Simulation summary

* HfW2Mn9 [R-3m]: DFT-r2SCAN shear modulus 90.8 GPa, Young's modulus 211 GPa, Poisson ratio 0.16, density 10.5 g/cm³, hydrostatic bulk modulus 104 GPa, universal anisotropy index 0.01
* SrNiPdGa2 [I-4m2]: DFT-r2SCAN shear modulus 17.3 GPa, Young's modulus 47.9 GPa, Poisson ratio 0.38, density 6.78 g/cm³, hydrostatic bulk modulus 67.4 GPa, universal anisotropy index 3.0
* Mg2MnAl3S8 [R-3m]: DFT-r2SCAN shear modulus 24.0 GPa, Young's modulus 65.7 GPa, Poisson ratio 0.37, density 2.76 g/cm³, hydrostatic bulk modulus 84.5 GPa, universal anisotropy index 8.7
* Tb2Fe12P7 [Pm]: DFT-r2SCAN shear modulus 80 GPa, Young's modulus 197 GPa
* Ti3CdC2 [R-3m]: DFT-r2SCAN shear modulus 61.1 GPa, Young's modulus 160 GPa
* Sr2Pt4CuGe3 [P-4m2]: DFT-r2SCAN shear modulus 22.2 GPa, Young's modulus 62.7 GPa, Poisson ratio 0.41, density 10.6 g/cm³, hydrostatic bulk modulus 113 GPa, universal anisotropy index 3.6
* LaMgAuP2 [P3m1]: DFT-r2SCAN shear modulus 41.4 GPa, Young's modulus 106 GPa, Poisson ratio 0.27, density 6.44 g/cm³, hydrostatic bulk modulus 77.7 GPa, universal anisotropy index 0.42
* Ta3SiN [Cmcm]: DFT-r2SCAN shear modulus 132 GPa, Young's modulus 339 GPa, Poisson ratio 0.29, density 14 g/cm³, hydrostatic bulk modulus 264 GPa, universal anisotropy index 0.20
* NaCa6Ni3O12 [R32]: DFT-r2SCAN shear modulus 71 GPa, Young's modulus 181 GPa
* La2NiPt6B [R-3m]: DFT-r2SCAN shear modulus 49.9 GPa, Young's modulus 135 GPa, Poisson ratio 0.36, density 13.9 g/cm³, hydrostatic bulk modulus 155 GPa, universal anisotropy index 0.94
* V4GaC2Sb [P-6m2]: DFT-r2SCAN shear modulus 74.9 GPa, Young's modulus 195 GPa, Poisson ratio 0.30, density 6.84 g/cm³, hydrostatic bulk modulus 161 GPa, universal anisotropy index 0.17
* Sc5ON4 [Immm]: DFT-r2SCAN shear modulus 162 GPa, Young's modulus 385 GPa, Poisson ratio 0.19, density 4.37 g/cm³, hydrostatic bulk modulus 209 GPa, universal anisotropy index 0.01
* ZnGa3ON3 [P1]: DFT-r2SCAN shear modulus 91.4 GPa, Young's modulus 235 GPa, Poisson ratio 0.28, density 6.00 g/cm³, hydrostatic bulk modulus 180 GPa, universal anisotropy index 0.14
* 1T-ZrS2 [P-3m1]: DFT-r2SCAN shear modulus 20 GPa, Young's modulus 47 GPa
* Ca2Pd3P [R-3m]: DFT-r2SCAN shear modulus 33.4 GPa, Young's modulus 90.2 GPa, Poisson ratio 0.35, density 6.64 g/cm³, hydrostatic bulk modulus 102 GPa, universal anisotropy index 1.0
* YB [R-3m]: r²SCAN+rVV10 shear modulus 31.0 GPa, Young's modulus 82.7 GPa, Poisson ratio 0.34, density 4.85 g/cm³, hydrostatic bulk modulus 82.6 GPa, universal anisotropy index 13